K₂SrAs₆ in Pa3̄, no. 205
functional: HSE06 hybrid DFT
cell volume (36 atoms): 1091 Å³
volume per atom: 30.31 Å³

Hf₃Ni in P4/mmm, no. 123
functional: r2SCAN meta-GGA
cell volume: 75.24 Å³
number of atoms in the cell: 4
volume per atom: 18.81 Å³

In2GaSbAs2 in P3m1
functional: SevenNet-l3i5 (machine-learned potential)
cell volume (6 atoms): 177.9 Å³

Co₃ZnC in Pm3̄m, no. 221
functional: r2SCAN meta-GGA
cell volume (5 atoms): 51.50 Å³
volume per atom: 10.30 Å³

HfRuSi in F-43m
functional: GGA-PBEsol
cell volume (Z = 4): 213.0 Å³
volume per atom: 17.75 Å³

C₈H₉NO₉Zn in P1̄, no. 2
functional: r2SCAN+rVV10
cell volume: 512.4 Å³
number of atoms in the cell: 56

AgSr₂LaSe₄ in P2/m, no. 10
functional: r2SCAN+SOC
cell volume: 230.8 Å³
number of formula units Z: 1

AlVO4 in P3121
functional: r2SCAN meta-GGA
cell volume (Z = 3): 278.1 Å³

Nb₃Co₂Cu in P4/mmm, no. 123
functional: HSE06 hybrid DFT
cell volume: 84.50 Å³
number of formula units Z: 1

Hg2BiI in R3m
functional: GGA-PBE
cell volume (hexagonal axes): 512.8 Å³
number of formula units Z: 3
volume per atom: 42.73 Å³

YCu₂Zn in Pnma, no. 62
functional: r2SCAN+SOC
cell volume (16 atoms): 265.1 Å³

CoNiAg in I4mm
functional: r2SCAN meta-GGA
cell volume (Z = 2): 77.83 Å³

Ti₂Sn in I4/mmm, no. 139
functional: HISS
cell volume (Z = 2): 106.7 Å³

InSc₂Al₄N₇ in R3m, no. 160
functional: PET-MAD-S 1.6 (machine-learned potential)
cell volume (hexagonal axes): 514.4 Å³
number of formula units Z: 3
volume per atom: 12.25 Å³

Y₃ScC₂S₂ in P3m1, no. 156
functional: r2SCAN meta-GGA
cell volume (Z = 1): 145.9 Å³

In₃PAs₂ in I4̄m2, no. 119
functional: LAK
cell volume (Z = 2): 346.2 Å³

Er₁₄CrSn₂As₁₂ in R3, no. 146
functional: GGA-PBE
cell volume (hexagonal axes): 2035 Å³
number of atoms in the cell: 87

GaSnAsO₆ in P3̄1c, no. 163
functional: r2SCAN meta-GGA
cell volume (Z = 2): 183.2 Å³
volume per atom: 10.18 Å³

Ca₂Cu₃Ge in P6₃/mmc, no. 194
functional: r2SCAN meta-GGA
cell volume: 208.7 Å³
number of formula units Z: 2
volume per atom: 17.39 Å³

rock-salt mercury sulfide in Fm3̄m, no. 225
functional: DFT-LDA
cell volume (Z = 4): 158.6 Å³

Si₂(CN₂)N₂ in P4₂/m, no. 84
functional: r2SCAN meta-GGA
cell volume: 257.0 Å³
number of formula units Z: 2

ZnNiGe₂O₆ in C2/c, no. 15
functional: r2SCAN+U
cell volume: 438.4 Å³
number of atoms in the cell: 40
volume per atom: 10.96 Å³

LaOH in R3̄m, no. 166
functional: GGA-PBEsol
cell volume (hexagonal axes): 274.8 Å³
number of formula units Z: 6

VMn₂ in I4/mmm, no. 139
functional: vdW-DF-cx
cell volume: 67.44 Å³
number of atoms in the cell: 6